Computed values

At the PET-OMAD-S (machine-learned potential) level, C2 Si1 Zr1 (Pm, no. 6) shows a unit cell volume of 248.2 Å³, a number of formula units Z of 5 and a volume per atom of 12.41 Å³.

At the WC level, I1 O1 Rb3 (Pm-3m, no. 221) shows a unit cell volume of 170.1 Å³, a number of formula units Z of 1 and a volume per atom of 34.03 Å³.

According to GGA-PBE, Li2BiNbO6 (R3) has a volume of the unit cell (hexagonal axes) of 342.2 Å³ and a number of atoms in the cell of 30.

At the r2SCAN+U level, Cr1 O7 P2 Zn1 (P-1, no. 2) shows a cell volume V of 244.4 Å³ and a number of atoms in the cell of 22.